{"compound": "Au2Zn7", "space_group": "No. 164", "method": "r²SCAN", "ħω_p [eV]": 8.04, "rms Fermi velocity ⟨v_F²⟩^(1/2) [×10⁵ m/s]": 13.7, "ρ0 × λ [×10⁻¹⁶ Ω m²]": 11.0, "ωp,min [eV]": 7.53, "Drude plasma energy (maximum over directions) [eV]": 8.28, "ρ × λ (best axis) [×10⁻¹⁶ Ω m²]": 10.6}
{"compound": "Cu3SF2", "space_group": "No. 44", "method": "r²SCAN", "ħω_p [eV]": 2.92, "rms Fermi velocity ⟨v_F²⟩^(1/2) [×10⁵ m/s]": 3.60, "ρ0 × λ [×10⁻¹⁶ Ω m²]": 21.6, "ωp,min [eV]": 0.80, "Drude plasma energy (maximum over directions) [eV]": 4.88, "ρ × λ (best axis) [×10⁻¹⁶ Ω m²]": 7.89}
{"compound": "Zr2IrAl3", "space_group": "No. 194", "method": "r²SCAN", "ħω_p [eV]": 3.00, "rms Fermi velocity ⟨v_F²⟩^(1/2) [×10⁵ m/s]": 3.45, "ρ0 × λ [×10⁻¹⁶ Ω m²]": 21.5, "ωp,min [eV]": 2.10, "Drude plasma energy (maximum over directions) [eV]": 4.27, "ρ × λ (best axis) [×10⁻¹⁶ Ω m²]": 12.0}
{"compound": "Sc3CSe2", "space_group": "No. 71", "method": "r²SCAN", "ħω_p [eV]": 3.50, "rms Fermi velocity ⟨v_F²⟩^(1/2) [×10⁵ m/s]": 4.97, "ρ0 × λ [×10⁻¹⁶ Ω m²]": 20.7, "ωp,min [eV]": 2.52, "Drude plasma energy (maximum over directions) [eV]": 4.20, "ρ × λ (best axis) [×10⁻¹⁶ Ω m²]": 15.6}
{"compound": "Ca3Pa2PuP6", "space_group": "C2/m", "method": "r²SCAN", "ħω_p [eV]": 1.47, "rms Fermi velocity ⟨v_F²⟩^(1/2) [×10⁵ m/s]": 1.90, "ρ0 × λ [×10⁻¹⁶ Ω m²]": 48.4, "ωp,min [eV]": 1.27, "Drude plasma energy (maximum over directions) [eV]": 1.69, "ρ × λ (best axis) [×10⁻¹⁶ Ω m²]": 39.1}
{"compound": "Hf2Mn2Ga", "space_group": "No. 127", "method": "r²SCAN", "ħω_p [eV]": 3.95, "rms Fermi velocity ⟨v_F²⟩^(1/2) [×10⁵ m/s]": 4.10, "ρ0 × λ [×10⁻¹⁶ Ω m²]": 14.1, "ωp,min [eV]": 3.25, "Drude plasma energy (maximum over directions) [eV]": 5.07, "ρ × λ (best axis) [×10⁻¹⁶ Ω m²]": 9.05}
{"compound": "CaZrCu2", "space_group": "No. 123", "method": "r²SCAN", "ħω_p [eV]": 3.83, "rms Fermi velocity ⟨v_F²⟩^(1/2) [×10⁵ m/s]": 4.07, "ρ0 × λ [×10⁻¹⁶ Ω m²]": 14.7, "ωp,min [eV]": 2.15, "Drude plasma energy (maximum over directions) [eV]": 4.44, "ρ × λ (best axis) [×10⁻¹⁶ Ω m²]": 11.2}
{"compound": "Co2Ni5Cu2", "space_group": "No. 12", "method": "r²SCAN", "ħω_p [eV]": 5.91, "rms Fermi velocity ⟨v_F²⟩^(1/2) [×10⁵ m/s]": 4.28, "ρ0 × λ [×10⁻¹⁶ Ω m²]": 8.95, "ωp,min [eV]": 5.84, "Drude plasma energy (maximum over directions) [eV]": 6.03, "ρ × λ (best axis) [×10⁻¹⁶ Ω m²]": 8.43}
{"compound": "La8Ir3AsTe4", "space_group": "No. 166", "method": "r2SCAN+rVV10", "ħω_p [eV]": 2.21, "rms Fermi velocity ⟨v_F²⟩^(1/2) [×10⁵ m/s]": 3.25, "ρ0 × λ [×10⁻¹⁶ Ω m²]": 34.7, "ωp,min [eV]": 1.89, "Drude plasma energy (maximum over directions) [eV]": 2.74, "ρ × λ (best axis) [×10⁻¹⁶ Ω m²]": 24.7}
{"compound": "RuPt", "space_group": "P4/nmm", "method": "r²SCAN", "ħω_p [eV]": 7.43, "rms Fermi velocity ⟨v_F²⟩^(1/2) [×10⁵ m/s]": 6.05, "ρ0 × λ [×10⁻¹⁶ Ω m²]": 5.69, "ωp,min [eV]": 5.61, "Drude plasma energy (maximum over directions) [eV]": 8.19, "ρ × λ (best axis) [×10⁻¹⁶ Ω m²]": 4.64}
{"compound": "Hf3Zr3IrSb2", "space_group": "No. 189", "method": "r²SCAN", "ħω_p [eV]": 3.40, "rms Fermi velocity ⟨v_F²⟩^(1/2) [×10⁵ m/s]": 4.01, "ρ0 × λ [×10⁻¹⁶ Ω m²]": 17.8, "ωp,min [eV]": 1.83, "Drude plasma energy (maximum over directions) [eV]": 5.28, "ρ × λ (best axis) [×10⁻¹⁶ Ω m²]": 7.67}
{"compound": "Ca2Cu3Ge2", "space_group": "No. 12", "method": "r²SCAN", "ħω_p [eV]": 4.26, "rms Fermi velocity ⟨v_F²⟩^(1/2) [×10⁵ m/s]": 6.58, "ρ0 × λ [×10⁻¹⁶ Ω m²]": 19.4, "ωp,min [eV]": 2.85, "Drude plasma energy (maximum over directions) [eV]": 5.21, "ρ × λ (best axis) [×10⁻¹⁶ Ω m²]": 14.1}
{"compound": "Mo4P3", "space_group": "No. 62", "method": "r²SCAN", "ħω_p [eV]": 2.58, "rms Fermi velocity ⟨v_F²⟩^(1/2) [×10⁵ m/s]": 2.70, "ρ0 × λ [×10⁻¹⁶ Ω m²]": 23.7, "ωp,min [eV]": 1.13, "Drude plasma energy (maximum over directions) [eV]": 4.14, "ρ × λ (best axis) [×10⁻¹⁶ Ω m²]": 10.7}
{"compound": "Y12Co6Sn", "space_group": "Im-3", "method": "r²SCAN", "ħω_p [eV]": 0.98, "rms Fermi velocity ⟨v_F²⟩^(1/2) [×10⁵ m/s]": 1.30, "ρ0 × λ [×10⁻¹⁶ Ω m²]": 74.9, "spin polarization of the current [%]": 36}
{"compound": "SrCa3Mg", "space_group": "No. 221", "method": "r²SCAN", "ħω_p [eV]": 2.52, "rms Fermi velocity ⟨v_F²⟩^(1/2) [×10⁵ m/s]": 3.19, "ρ0 × λ [×10⁻¹⁶ Ω m²]": 27.1, "spin polarization of the current [%]": -23}
{"compound": "ZrCo2RuB", "space_group": "No. 123", "method": "r²SCAN", "ħω_p [eV]": 2.65, "rms Fermi velocity ⟨v_F²⟩^(1/2) [×10⁵ m/s]": 2.92, "ρ0 × λ [×10⁻¹⁶ Ω m²]": 21.8, "ωp,min [eV]": 2.24, "Drude plasma energy (maximum over directions) [eV]": 2.83, "ρ × λ (best axis) [×10⁻¹⁶ Ω m²]": 19.3}